Simulation summary

| formula | space group | theory | remark | result |
|---|---|---|---|---|
| Rb3NiH6 | Fm-3m | N12 | - | conventional cell volume (40 atoms) 645.7 Å³ |
| LaCd4 | I4/mmm | LDA | - | unit cell volume (Z = 2) 242.1 Å³ |
| L12 PdCu3 | Pm-3m | r2SCAN-L | - | volume of the unit cell 50.72 Å³; number of formula units Z 1; volume per atom 12.68 Å³ |
| orthorhombic Sn5Si3 | Amm2 | HSE06 | - | volume of the unit cell 462.0 Å³; number of atoms in the cell 16 |
| orthorhombic Cu7O8 | Immm | r2SCAN | - | conventional cell volume (30 atoms) 364.8 Å³ |
| AgAlO2 | P63/mmc | PET-MAD-S 1.6 (machine-learned potential) | - | volume of the conventional unit cell (8 atoms) 88.18 Å³; volume per atom 11.02 Å³ |
| hexagonal La2AgZn3 | P-6m2 | PET-OMAD-S (machine-learned potential) | doubtful: it relaxed to a cell whose proportions differ from the given one's by over 8% | volume of the unit cell 128.3 Å³; number of atoms in the cell 6; volume per atom 21.38 Å³ |
| cubic RuOsSi2 | Fm-3m | r2SCAN | - | volume of the unit cell (Z = 4) 200.2 Å³; volume per atom 12.51 Å³ |
| LuScS2 | P-3m1 | r2SCAN | - | volume of the unit cell 75.68 Å³; number of atoms in the cell 4; volume per atom 18.92 Å³ |
| orthorhombic MgLu3Rh3Zn2 | Amm2 | PET-MAD-S 1.6 (machine-learned potential) | - | unit cell volume (18 atoms) 329.2 Å³; volume per atom 18.29 Å³ |
| hexagonal PbZnSSe | P63mc | HSE06 | - | volume of the unit cell 229.3 Å³; number of formula units Z 2; volume per atom 28.66 Å³ |
| cubic Pd2InGa | Fm-3m | rev-vdW-DF2 | - | volume of the conventional unit cell 266.1 Å³; number of formula units Z 4; volume per atom 16.63 Å³ |
| beta-Si3N4 | P63/m | PET-OMat-S+D3(BJ) (machine-learned potential) | - | cell volume (Z = 2) 146.1 Å³ |
| orthorhombic TeGeO4 | Cmmm | SevenNet-l3i5 (machine-learned potential) | - | unit cell volume (Z = 2) 144.7 Å³ |
| cubic Ti3Co2Cd | Fd-3m | r2SCAN | - | volume of the conventional unit cell (96 atoms) 1453 Å³ |
| CsCo4P3 | P4/mmm | PBEsol | - | cell volume 382.1 Å³; number of atoms in the cell 24; volume per atom 15.92 Å³ |
| rhombohedral SnGeSi3 | R3m | HSE06 | - | unit cell volume (hexagonal axes) 699.9 Å³; number of atoms in the cell 30 |
| FeCoPd | Pmm2 | PBEsol | - | unit-cell volume (6 atoms) 74.03 Å³ |
| hexagonal Nb4RuAlN2 | P-6m2 | PET-MAD-S 1.6 (machine-learned potential) | - | conventional cell volume 110.5 Å³; number of formula units Z 1 |
| tetragonal VMo2 | I4/mmm | PET-OMat-S (machine-learned potential) | - | volume of the unit cell (6 atoms) 89.59 Å³ |
| hexagonal Ti2Ga | P63/mmc | PBEsol | - | unit cell volume 93.36 Å³; number of atoms in the cell 6 |
| orthorhombic NaGeON | Pna21 | HSE06 | - | conventional cell volume (16 atoms) 207.4 Å³ |
| Si5CGe4 | Imm2 | MACE-MPA-0 (machine-learned potential) | - | volume of the conventional unit cell (Z = 2) 384.3 Å³ |
| rhombohedral AlYLu2O6 | R32 | SevenNet-l3i5+D3(BJ) (machine-learned potential) | - | unit-cell volume (hexagonal axes) 395.8 Å³; number of formula units Z 3 |